Computed values

Rb5GeP3 in Pnma by r2SCAN+rVV10 → field gradient Vzz (Ge) 15.3 ×10²¹ V/m², field gradient's asymmetry (Ge) 0.06, quadrupole coupling size (Ge) 72.6 MHz, highest NQR line (Ge) 12.1 MHz
ordered In0.75Al0.25P in P-43m, O_{P} by r2SCAN with HSE06 band edges → unpaired electrons (charge +1) 0.00, unpaired electrons (charge 0) 1, unpaired electrons (charge -1) 0.00
Ti2WPd in P4/mmm by r²SCAN → interband ε2 (0.5 eV) 60, interband ε2 (0.75 eV) 53, interband ε2 (1 eV) 36, interband ε2 (1.25 eV) 33, interband ε2 (1.5 eV) 31, interband ε2 (2 eV) 31
HfTaSe in P4/nmm, 2D form, 3-layer by HSE06+D3(BJ) → work function 4.01 eV
hexagonal delafossite CuScO2, Co_{Sc}, at the defect's most favorable μ limit by r2SCAN with HSE06 band edges → formation energy with Fermi level at valence band top (charge 0) 0.82 eV, formation energy with Fermi level at valence band top (charge -1) 2.05 eV, formation energy with Fermi level at valence band top (charge -2) 5.49 eV
V3Ge–SiGe(001) interface by r²SCAN → interface energy 0.984 J/m²
Ag8GeS6 in Pmn2_1 by r²SCAN → distance to the next valence band 0.04 eV
YNi3ZnAl in P2/m by r²SCAN → unscreened plasma energy of free electrons 4.88 eV, least unscreened plasma energy over polarisations 4.42 eV, lowest plasmon 14.41 eV, plasmonic quality −ε1/ε2 at 633 nm 0.44, sunlight absorbed by an opaque piece 35 %, daylight through a 10 nm film 30 %